{"formula": "KBaVF6", "sg": "P3m1", "xc": "r2SCAN + SOC", "orbital moments (spins along c, V) [μB]": -0.024, "orbital moments (spins along a, V) [μB]": -0.038}
{"formula": "PdFeHf₂", "sg": "P4/mmm, no. 123", "xc": "r2SCAN + SOC", "orbital moments (spins along c, Fe) [μB]": 0.041, "orbital moments (spins along a, Fe) [μB]": 0.032}
{"formula": "Al₆CrZr", "sg": "P4/mmm, no. 123", "xc": "r2SCAN + SOC", "orbital moments (spins along c, Zr) [μB]": -0.001}
{"formula": "Ti₂TlBr₆", "sg": "C2/m, no. 12", "xc": "r2SCAN + SOC", "orbital moments (spins along [−0.71 0 1], Ti) [μB]": -0.020, "orbital moments (spins along b, Ti) [μB]": -0.020}
{"formula": "IrCoFeV", "sg": "Pmmm, no. 47", "xc": "r2SCAN + SOC", "orbital moments (spins along a, Co) [μB]": 0.075}
{"formula": "Sn₂RhCoLa", "sg": "P4/nmm, no. 129", "xc": "r2SCAN + SOC", "orbital moments (spins along c, Co) [μB]": 0.088}
{"formula": "FeCo2AuN", "sg": "P4/mmm", "xc": "r2SCAN + SOC", "orbital moments (spins along a, N) [μB]": 0.003}
{"formula": "InTiCo₂", "sg": "P4/mmm, no. 123", "xc": "r2SCAN + SOC", "orbital moments (spins along c, Co) [μB]": 0.041, "orbital moments (spins along a, Co) [μB]": 0.051}
{"formula": "Al₅RhCo₄", "sg": "P4/mmm, no. 123", "xc": "r2SCAN + SOC", "orbital moments (spins along a, Rh) [μB]": 0.005}
{"formula": "HfTaFe", "sg": "I4mm", "xc": "r2SCAN + SOC", "orbital moments (spins along c, Ta) [μB]": -0.023, "orbital moments (spins along c, Fe) [μB]": 0.026, "orbital moments (spins along [110], Fe) [μB]": 0.039}
{"formula": "ZnTiLa₂As₂O₂", "sg": "P4̄m2, no. 115", "xc": "r2SCAN + SOC", "orbital moments (spins along a, Ti) [μB]": -0.019}
{"formula": "Ru₅CuBaO₁₁", "sg": "P6₃mc, no. 186", "xc": "r2SCAN + SOC", "orbital moments (spins along c, Cu) [μB]": 0.062, "orbital moments (spins along a, Cu) [μB]": 0.020}